MgMn7 (Im-3m); DFT (r2SCAN); E_compound − E_competing phases 37 meV per atom; N(EF) 0.62 per eV per atom
AlNbO3 (Pca21); DFT (r2SCAN); E_compound − E_competing phases 38 meV per atom
KCuU2V2O12 (P21/c); DFT (r2SCAN); E_compound − E_competing phases 29 meV per atom
CaRuSiSe5 (Pc); DFT (r2SCAN); E_compound − E_competing phases 56 meV per atom
TiTaC (P-1); DFT (r2SCAN); E_compound − E_competing phases 31 meV per atom; N(EF) 0.50 per eV per atom
Ni2VSn (Cmcm); DFT (r2SCAN); E_compound − E_competing phases 164 meV per atom; N(EF) 0.51 per eV per atom
Ca2V2O7 (P-1); r²SCAN+U; E_compound − E_competing phases 14 meV per atom
MnOs2O6 (C2/m); DFT (r2SCAN) (remark: with spin-orbit coupling); E_compound − E_competing phases 43 meV per atom
Ga4O3(AsO4)2 (P1); r²SCAN+D4; E_compound − E_competing phases 69 meV per atom
RhCdBi (F-43m); r²SCAN+rVV10 (remark: with spin-orbit coupling); E_compound − E_competing phases 105 meV per atom
ordered K0.5Na0.5LiMgSiS4 (Pca21); r²SCAN+rVV10; E_compound − E_competing phases 24 meV per atom
L21 ScAu2Al; r²SCAN+rVV10 (remark: with spin-orbit coupling); E_compound − E_competing phases 36 meV per atom
PtSe (P42/mmc); r²SCAN+rVV10 (remark: with spin-orbit coupling); E_compound − E_competing phases 64 meV per atom